First-principles data

[r²SCAN+rVV10 shifted to the HSE06 gap] Br5CaK2Na (space group Cmc21): long-wavelength limit of the optical refractive index n∞ = 1.69, high-frequency dielectric constant = 2.84, refractive index at 589 nm = 1.71, long-wavelength birefringence = 0.013, birefringence at 589 nm = 0.014, Abbe's number = 36
[r²SCAN+U shifted to the HSE06 gap] FeIrO6Sc (space group P-31c): long-wavelength limit of the optical refractive index n∞ = 3.03, high-frequency dielectric constant = 9.17, refractive index at 589 nm = 4.25, long-wavelength birefringence = 0.025, birefringence at 589 nm = 0.475, E_onset (direct absorption, α = 1/μm) = 1.55 eV
[r²SCAN+rVV10 shifted to the HSE06 gap] BrCl6Ir (space group C2/c): long-wavelength limit of the optical refractive index n∞ = 3.19, high-frequency dielectric constant = 10.2, refractive index at 589 nm = 2.07, long-wavelength birefringence = 0.579, birefringence at 589 nm = 0.498, E_onset (direct absorption, α = 1/μm) = 0.95 eV
[r²SCAN+U shifted to the HSE06 gap] Co2O9RhSr3 (space group C2): long-wavelength limit of the optical refractive index n∞ = 3.21, high-frequency dielectric constant = 10.3, refractive index at 589 nm = 2.97, long-wavelength birefringence = 0.148, birefringence at 589 nm = 0.649, E_onset (direct absorption, α = 1/μm) = 0.98 eV
[r²SCAN+rVV10 shifted to the HSE06 gap] Ac2Cs3NdSe6 (space group C2/m): long-wavelength limit of the optical refractive index n∞ = 2.20, high-frequency dielectric constant = 4.83, refractive index at 589 nm = 2.32, long-wavelength birefringence = 0.076, birefringence at 589 nm = 0.103, Abbe's number = 12
[r²SCAN shifted to the HSE06 gap] InTa7O19 (space group P-6c2): long-wavelength limit of the optical refractive index n∞ = 2.17, high-frequency dielectric constant = 4.73, refractive index at 589 nm = 2.24, long-wavelength birefringence = 0.032, birefringence at 589 nm = 0.040, Abbe's number = 26
[r²SCAN+U shifted to the HSE06 gap] Mo2O4Zn (space group P1): long-wavelength limit of the optical refractive index n∞ = 2.29, high-frequency dielectric constant = 5.25, refractive index at 589 nm = 2.39, long-wavelength birefringence = 0.032, birefringence at 589 nm = 0.043, E_onset (direct absorption, α = 1/μm) = 3.07 eV
[r²SCAN shifted to the HSE06 gap] BrCGd2N3 (space group Cmmm): long-wavelength limit of the optical refractive index n∞ = 2.24, high-frequency dielectric constant = 5.02, refractive index at 589 nm = 2.33, long-wavelength birefringence = 0.135, birefringence at 589 nm = 0.146, Abbe's number = 19
[r²SCAN+rVV10 shifted to the HSE06 gap] S3Sn2Sr (space group P21/c): long-wavelength limit of the optical refractive index n∞ = 3.08, high-frequency dielectric constant = 9.48, refractive index at 589 nm = 3.93, long-wavelength birefringence = 0.271, birefringence at 589 nm = 0.422, E_onset (direct absorption, α = 1/μm) = 1.69 eV
[r²SCAN shifted to the HSE06 gap] GeNa2S4Si (space group Pmn21): long-wavelength limit of the optical refractive index n∞ = 2.27, high-frequency dielectric constant = 5.13, refractive index at 589 nm = 2.45, long-wavelength birefringence = 0.357, birefringence at 589 nm = 0.587, Abbe's number = 7.4
[r²SCAN+U shifted to the HSE06 gap] orthorhombic Li2NiO2: long-wavelength limit of the optical refractive index n∞ = 1.94, high-frequency dielectric constant = 3.75, refractive index at 589 nm = 1.99, long-wavelength birefringence = 0.171, birefringence at 589 nm = 0.187, Abbe's number = 25
[r²SCAN+rVV10 shifted to the HSE06 gap] C2H14N2O6P2 (space group P21/c): long-wavelength limit of the optical refractive index n∞ = 1.55, high-frequency dielectric constant = 2.39, refractive index at 589 nm = 1.56, long-wavelength birefringence = 0.041, birefringence at 589 nm = 0.042, Abbe's number = 75
[r²SCAN+rVV10 shifted to the HSE06 gap] C8H4F3N (space group P21/c): long-wavelength limit of the optical refractive index n∞ = 1.72, high-frequency dielectric constant = 2.95, refractive index at 589 nm = 1.76, long-wavelength birefringence = 0.333, birefringence at 589 nm = 0.376, Abbe's number = 21
[r²SCAN shifted to the HSE06 gap] BiNpO8Y2 (space group Cmmm): long-wavelength limit of the optical refractive index n∞ = 2.73, high-frequency dielectric constant = 7.48, long-wavelength birefringence = 1.470, birefringence at 589 nm = 2.766, E_onset (direct absorption, α = 1/μm) = 1.30 eV
[r²SCAN shifted to the HSE06 gap] Ac2LiNbO6 (space group P21/c): long-wavelength limit of the optical refractive index n∞ = 2.09, high-frequency dielectric constant = 4.36, refractive index at 589 nm = 2.13, long-wavelength birefringence = 0.017, birefringence at 589 nm = 0.018, Abbe's number = 35
[r²SCAN+U+rVV10 shifted to the HSE06 gap] TlAgFeCl5 (space group C2/c): long-wavelength limit of the optical refractive index n∞ = 2.00, high-frequency dielectric constant = 3.99, refractive index at 589 nm = 2.16, long-wavelength birefringence = 0.064, birefringence at 589 nm = 0.870, E_onset (direct absorption, α = 1/μm) = 1.94 eV
[r²SCAN shifted to the HSE06 gap] gadolinium oxycarbonate (space group Cmcm): long-wavelength limit of the optical refractive index n∞ = 1.87, high-frequency dielectric constant = 3.50, refractive index at 589 nm = 1.89, long-wavelength birefringence = 0.088, birefringence at 589 nm = 0.093, Abbe's number = 51
[r²SCAN shifted to the HSE06 gap + spin-orbit coupling] Cl4HgPbTl2 (space group C2/m): long-wavelength limit of the optical refractive index n∞ = 2.34, high-frequency dielectric constant = 5.46, refractive index at 589 nm = 2.53, long-wavelength birefringence = 0.182, birefringence at 589 nm = 0.259, E_onset (direct absorption, α = 1/μm) = 2.78 eV
[r²SCAN+rVV10 shifted to the HSE06 gap] CdNp3Rb2S8 (space group Cm): long-wavelength limit of the optical refractive index n∞ = 2.17, high-frequency dielectric constant = 4.71, refractive index at 589 nm = 2.33, long-wavelength birefringence = 0.257, birefringence at 589 nm = 0.380, E_onset (direct absorption, α = 1/μm) = 2.41 eV
[r²SCAN+rVV10 shifted to the HSE06 gap] Ga2Te2ICl (space group Cm): long-wavelength limit of the optical refractive index n∞ = 2.38, high-frequency dielectric constant = 5.68, refractive index at 589 nm = 2.61, long-wavelength birefringence = 0.169, birefringence at 589 nm = 0.314, E_onset (direct absorption, α = 1/μm) = 2.11 eV
[r²SCAN+U shifted to the HSE06 gap] Sr2MnO4 (space group I4/mmm): long-wavelength limit of the optical refractive index n∞ = 2.22, high-frequency dielectric constant = 4.91, refractive index at 589 nm = 2.38, long-wavelength birefringence = 0.003, birefringence at 589 nm = 0.075, E_onset (direct absorption, α = 1/μm) = 2.57 eV
[r²SCAN+U shifted to the HSE06 gap] FeO3V (space group P21/c): long-wavelength limit of the optical refractive index n∞ = 2.43, high-frequency dielectric constant = 5.90, refractive index at 589 nm = 2.97, long-wavelength birefringence = 0.366, birefringence at 589 nm = 0.822, E_onset (direct absorption, α = 1/μm) = 2.04 eV
[r²SCAN+U shifted to the HSE06 gap] Li2MoNa2O4 (space group P-1): long-wavelength limit of the optical refractive index n∞ = 1.90, high-frequency dielectric constant = 3.62, refractive index at 589 nm = 1.97, long-wavelength birefringence = 0.203, birefringence at 589 nm = 0.250, E_onset (direct absorption, α = 1/μm) = 2.92 eV
[r²SCAN shifted to the HSE06 gap] FrLa(SeO4)2 (space group P-3): long-wavelength limit of the optical refractive index n∞ = 1.62, high-frequency dielectric constant = 2.61, refractive index at 589 nm = 1.63, long-wavelength birefringence = 0.027, birefringence at 589 nm = 0.028, Abbe's number = 53